formula; symmetry; theory; total spin moment [μB per formula unit]
CsInSbTe; C2/c; r2SCAN+rVV10; 0.00